1. ZnInCd3 (Cm), on the lattice of ZnInGa3: HSE06 lowest Γ-point phonon frequency excluding acoustic modes (imaginary reported as negative) 43.32 cm-1
2. In4NP2Bi (Pmm2): N12 (remark: doubtful: differences from other cells or methods may come from unequal k-meshes, smearings or other settings) lowest Γ-point phonon frequency excluding acoustic modes (imaginary reported as negative) 25.22 cm-1
3. trigonal CdIr2Sn2 (P-3m1), +3% (0001) biaxial strain: HSE06 lowest Γ-point phonon frequency excluding acoustic modes (imaginary reported as negative) 66.25 cm-1
4. rhombohedral Zr4CN3 (R-3m), at a pressure of 3 GPa: PBEsol lowest Γ-point phonon frequency excluding acoustic modes (imaginary reported as negative) 129.3 cm-1